First-principles data

| compound | symmetry | theory | remark | total spin moment [μB/formula unit] |
|---|---|---|---|---|
| Ge₂N₃H | Cmc2₁ | HSE06 | - | 0.00 |
| NaRe2O7 | I4/mmm | r2SCAN | - | 0.00 |
| K₂MnSe₂ (potassium manganese selenide) | Ibam | r²SCAN+rVV10 | - | 0.00 |
| Sr3Si2As4 | C2/c | HSE06 | - | 0.00 |
| FeP | I41md | HSE06 | another spin order may be lower | 1.73 |
| RbSeO₂F | P2₁/m | r2SCAN | - | 0.00 |
| NaAg₂F₆ (sodium silver fluoride) | P1 | r2SCAN | - | 0.41 |
| MgCuZnO₃ (magnesium copper zinc oxide) | P3m1 | r2SCAN | another spin order may be lower | 1.00 |
| ScMgNiGa₂Al₁₀ | P4mm | r2SCAN | - | 0.00 |
| intermetallic Ni₅Au | P4/mmm | PBEsol | another spin order may be lower | 2.84 |
| MnCo2 | I4/mmm | r2SCAN | - | 7.1 |
| MnCo₂B₄ (manganese cobalt boride) | Immm | HISS | other calculations of this phase find no net moment | 4.29 |
| Cs₂ZrO₃ (cesium zirconium oxide) | Cmc2₁ | r2SCAN | - | 0.00 |
| Mn₈C₃N | C2/m | HSE06 | doubtful; another spin order may be lower | 24.99 |
| Fe₂Cr₂As₂O₉ | Pbam | r²SCAN+U | - | 0.00 |
| CsCuVCl₆ (cesium copper vanadium chloride) | C2 | r²SCAN+U+rVV10 | - | 1.00 |